Q: What does DFT (r2SCAN) give for the ErNi3Al9(10-14) surface [R32] (no spin)?
A: The work function is 4.0 eV.